Calculated properties

Compound; Space group; Theory; Result
Mn2CaO8; P-3m1, #164; r2SCAN+D3(BJ); "cell volume V 156.7 Å³; number of atoms in the cell 11; volume per atom 14.25 Å³"
SrCaSeTe; R3m, #160; PBEsol+D3; "conventional cell volume (hexagonal axes) 358.3 Å³; number of formula units Z 3; volume per atom 29.86 Å³"
BaAg2Al; P63/mmc; PBEsol; volume of the unit cell (8 atoms) 207.2 Å³
Kr; Im-3m, #229; HSE06+D3; "volume of the unit cell (2 atoms) 110.8 Å³; volume per atom 55.40 Å³"
InTl2NaF6; Fm-3m, #225; r2SCAN+rVV10; "volume of the unit cell 632.0 Å³; number of atoms in the cell 40; volume per atom 15.80 Å³"
Zn9Ni8La2; R-3m, #166; r²SCAN; "unit cell volume (hexagonal axes, Z = 3) 819.1 Å³; volume per atom 14.37 Å³"
3C-AlN; -; vdW-DF-cx; "unit-cell volume 85.04 Å³; number of formula units Z 4"
GaAl3Ge4Se4; Pm, #6; rVV10; "conventional cell volume 304.5 Å³; number of formula units Z 1"
SiO2; Fd-3m; PET-OMAD-S+D3(BJ) (machine-learned potential); "cell volume (24 atoms) 408.9 Å³; volume per atom 17.04 Å³"
NbCsCl6; R-3m, #166; SCAN+rVV10; volume of the conventional unit cell (hexagonal axes, Z = 3) 736.1 Å³
B2Se3; P3121; r2SCAN+rVV10; "unit cell volume 320.4 Å³; number of atoms in the cell 15"
Al3ScAsS3; Immm, #71; LDA; volume of the conventional unit cell (Z = 2) 274.6 Å³
PtAuCaGe2; I-4m2, #119; BLYP; "cell volume V 218.0 Å³; number of formula units Z 2"
In2ScYN4; Pmm2, #25; PBE; "conventional cell volume (Z = 1) 104.5 Å³; volume per atom 13.07 Å³"
rock-salt SnTe; -; RPBE; "unit cell volume 270.8 Å³; number of formula units Z 4; volume per atom 33.84 Å³"
SbSeCl; C2/m, #12; PET-MAD-S 1.6+D3(BJ) (machine-learned potential); "volume of the unit cell 327.7 Å³; number of formula units Z 4"
CuSc2Mg2; I4/mmm, #139; PET-MAD-S 1.6 (machine-learned potential); "unit cell volume 206.9 Å³; number of formula units Z 2"
NbLiS3; R-3, #148; r²SCAN; "unit-cell volume (hexagonal axes) 592.0 Å³; number of formula units Z 6"
In2IrO6; Pnnm, #58; PBEsol; unit cell volume (18 atoms) 237.6 Å³
AlAs; -; MS2; volume of the unit cell (Z = 4) 181.8 Å³
La5BaS8; I-4, #82; PBEsol; "unit cell volume 659.7 Å³; number of atoms in the cell 28"
LiF; P63/mmc, #194; HSE06; "volume of the conventional unit cell 33.64 Å³; number of atoms in the cell 4; volume per atom 8.410 Å³"
NbZrS3Te; P3m1; r2SCAN+D3(BJ); "unit cell volume 137.1 Å³; number of formula units Z 1; volume per atom 22.85 Å³"
Zn3Au4La; P4/mmm, #123; PBEsol; unit-cell volume (8 atoms) 153.7 Å³
Zr4WC5; R-3m, #166; MACE-MPA-0 (machine-learned potential); "unit cell volume (hexagonal axes, Z = 3) 376.8 Å³; volume per atom 12.56 Å³"
Zn2Pu; Fd-3m, #227; HSE06; "conventional cell volume 469.3 Å³; number of atoms in the cell 24"
Co2SbAsS2; P21, #4; r²SCAN; "volume of the conventional unit cell 185.8 Å³; number of atoms in the cell 12"
KCuIn2O4; P-3m1; HSEsol; "cell volume (Z = 1) 109.4 Å³; volume per atom 13.68 Å³"
SnRuSrBaO6; I-4, #82; MACE-MPA-0 (machine-learned potential); "conventional cell volume (20 atoms) 275.0 Å³; volume per atom 13.75 Å³"
GaInMgCa; F-43m, #216; r²SCAN; "conventional cell volume (Z = 4) 372.0 Å³; volume per atom 23.25 Å³"
TaAs; P63/mmc; PBEsol; "unit cell volume 67.98 Å³; number of formula units Z 2"
HfTiCN; P4/mmm, #123; PBE; volume of the conventional unit cell (Z = 1) 44.22 Å³